Calculated properties

r2SCAN with HSE06's opening gives an a-SiO2/largely crystalline HfO2 stack with a dipole layer of 75% Pm/25% Ce oxide (remark: a learned potential made the glass; 4f levels left out) a calculated slab energy gap (Ec − Ev) of 3.005 eV. r2SCAN with HSE06's opening predicts that amorphous SiO2/largely crystalline HfO2 with an oxide layer of 50% Mg and 50% Ti (remark: a learned potential made the glass) has a calculated slab energy gap (Ec − Ev) of 4.166 eV.